DFT results

crystal; symmetry; method; remark; result
manganese arsenide; I4/mmm, no. 139; DFT-r2SCAN; -; "unit cell volume 187.3 Å³; number of atoms in the cell 8"
Zn3PI3; Pm, no. 6; DFT-PBEsol; -; "conventional cell volume 202.5 Å³; number of atoms in the cell 7"
ordered Cd0.5Hg0.5Se; P-4m2, no. 115; MS2; -; "unit cell volume 116.0 Å³; number of atoms in the cell 4; volume per atom 29.00 Å³"
SrCaNH; R3m, no. 160; DFT-PBEsol; -; "volume of the conventional unit cell (hexagonal axes, 12 atoms) 207.8 Å³; volume per atom 17.31 Å³"
ordered Co2Si0.25Ge0.75; Pm, no. 6; DFT-r2SCAN; doubtful; "volume of the conventional unit cell 133.4 Å³; number of atoms in the cell 12; volume per atom 11.12 Å³"
AgPb3; Fm-3m, no. 225; EAM (force field); -; "unit cell volume 431.7 Å³; number of atoms in the cell 16"
Na2BaTh2N4; R-3m, no. 166; r2SCAN+rVV10; -; unit-cell volume (hexagonal axes, 27 atoms) 471.7 Å³
IrRhGe4; P4/mmm, no. 123; DFT-r2SCAN; -; "unit-cell volume 102.8 Å³; number of atoms in the cell 6"
CuAgB2S4; I-4; DFT-r2SCAN; -; "unit cell volume (16 atoms) 242.1 Å³; volume per atom 15.13 Å³"
TaCrC; P3m1; DFT-HSE06; doubtful: the cells may be in different spin or electronic states, so their differences needn't come from the stated change; conventional cell volume (Z = 1) 34.80 Å³
InAl3AsPSb2; Pmm2, no. 25; DFT (LDA); -; "unit cell volume 205.7 Å³; number of formula units Z 1"
BaNbAs; P4/nmm, no. 129; r2SCAN+rVV10; -; unit-cell volume (Z = 2) 180.7 Å³
HfVZnGa; F222, no. 22; DFT-r2SCAN; -; "conventional cell volume 251.0 Å³; number of atoms in the cell 16; volume per atom 15.69 Å³"
TbMnSi2; Pnma, no. 62; DFT-PBE; -; "cell volume V 268.0 Å³; number of formula units Z 4; volume per atom 16.75 Å³"
SnPbGe2; Pmn2_1, no. 31; DFT-PBEsol; -; "unit cell volume 238.4 Å³; number of formula units Z 2; volume per atom 29.80 Å³"
Sr2PdGa3; P-6m2; DFT-r2SCAN; -; "cell volume 151.4 Å³; number of atoms in the cell 6; volume per atom 25.23 Å³"
NbAgCu4; F-43m, no. 216; optPBE-vdW; -; "cell volume 333.8 Å³; number of formula units Z 4; volume per atom 13.91 Å³"
Sr2ZrTiN4; P4mm; DFT-PBEsol; -; "unit cell volume 123.5 Å³; number of formula units Z 1"
Hf4Au4InGa3; P-43m, no. 215; MACE-MPA-0 (machine-learned potential); -; "unit cell volume 253.6 Å³; number of formula units Z 1"
Na3TaNb2O9; Amm2, no. 38; DFT-r2SCAN; -; "conventional cell volume 371.9 Å³; number of atoms in the cell 30"
ordered InP0.5As0.5; P-4m2, no. 115; PET-OMAD-S (machine-learned potential); -; "volume of the conventional unit cell 107.1 Å³; number of atoms in the cell 4"
BaTaS3; P6_3/mmc, no. 194; DFT-PBE; -; unit cell volume (Z = 2) 237.9 Å³
Si2C3; Cm, no. 8; GFN1-xTB (tight binding); -; "volume of the unit cell 204.0 Å³; number of atoms in the cell 20"
ordered Sn0.5Ge0.5; Imm2, no. 44; MACE-MPA-0 (machine-learned potential); -; volume of the conventional unit cell (16 atoms) 467.2 Å³